{"formula": "Mg2FeB6", "sg": "Pbam, no. 55", "xc": "DFT-r2SCAN", "states at the Fermi level per eV per atom of its element (Fe 3d)": 0.76, "states at the Fermi level per eV per atom of its element (B 2p)": 0.16}
{"formula": "YAsS", "sg": "P4/nmm, no. 129", "xc": "DFT-r2SCAN", "unscreened plasma energy of free electrons [eV]": 5.29, "least unscreened plasma energy over polarisations [eV]": 0.38, "lowest plasmon [eV]": 18.06, "plasmonic quality −ε1/ε2 at 633 nm": 0.54, "sunlight absorbed by an opaque piece [%]": 45}
{"formula": "YSn2Ge", "sg": "P4/mmm, no. 123", "xc": "DFT-r2SCAN", "mean Bader charge (Y) [e]": 1.60, "mean Bader charge (Sn) [e]": -0.41, "mean Bader charge (Ge) [e]": -0.77}
{"formula": "NiAs-type CuSn", "sg": "P63/mmc", "xc": "DFT-r2SCAN", "remark": "without LO-TO splitting", "top optical phonon [cm⁻¹]": 228}
{"formula": "K3Bi3Te2SSe3", "sg": "Cm", "xc": "HISS", "remark": "without LO-TO splitting", "top optical phonon [cm⁻¹]": 238}
{"formula": "orthorhombic BaNi2P4", "case": "p-type conduction", "xc": "r2SCAN+SOC", "remark": "The undoped crystal's own electrons and holes change the coefficient by 10 μV/K or more up to 10²¹ per cm³ at 300 K, up to 10²¹ at 600 K and up to 10²¹ at 900 K, and the second set's often at heavier doping and lower temperature too. Those values hang on the overlap, and on giving electrons and holes the same relaxation time. r2SCAN can close a real gap. HSE06 gives these bands no gap", "highest power factor over relaxation time (300 K) [×10¹⁰ W/(m K² s)]": 1.1, "highest power factor over relaxation time (600 K) [×10¹⁰ W/(m K² s)]": 4.5, "highest power factor over relaxation time (900 K) [×10¹⁰ W/(m K² s)]": 8.1}
{"formula": "lithium metatantalate (LiTaO3)", "sg": "Pnma, no. 62", "xc": "MACE-MPA-0+D3(BJ) (machine-learned potential)", "energy of formation [eV per atom]": -2.82, "measured": "LiTaO3 (hexagonal, R3c): formation enthalpy -1419.2 kJ/mol, or -2.9418 eV/atom (298 K)"}
{"formula": "Cs3SbAt", "sg": "C2/m, no. 12", "case": "121Sb Mössbauer spectroscopy", "xc": "r2SCAN+rVV10", "isomer shift against InSb (Sb) [mm/s]": 0.44, "quadrupole coupling (Sb) [mm/s]": -18.18, "field gradient Vzz (Sb) [×10²¹ V/m²]": 41.5, "field gradient's asymmetry (Sb)": 0.04}
{"formula": "Ca2TiSn2O8", "sg": "C2/m, no. 12", "case": "calculated at 600 K", "xc": "DFT-r2SCAN", "lattice thermal conductivity [W/(m K)]": 3.6, "isotopically pure lattice thermal conductivity [W/(m K)]": 3.6, "lattice thermal conductivity in 100 nm grains [W/(m K)]": 2.8, "lattice thermal diffusivity [mm²/s]": 1.2, "isochoric heat capacity [MJ/(m³ K)]": 2.90, "heat capacity weighted anharmonic linewidth percent of frequency": 5.2}
{"formula": "YScSi2O7", "sg": "C2, no. 5", "xc": "diffusion Monte Carlo on cohesion (with LDA's fixed nodes)", "cohesive energy by diffusion Monte Carlo [eV per atom]": 6.875}
{"formula": "C9H9NO2S", "sg": "P-1, no. 2", "xc": "r2SCAN+rVV10", "electron mass (at 4° from a) [m_e]": 2.0, "electron mass (at 2° from c) [m_e]": 13}
{"formula": "LaSnO2Br", "sg": "I4mm", "xc": "PBEsol+D3", "remark": "doubtful: it includes the strain energy of another functional's geometry", "energy of formation [eV per atom]": -2.40}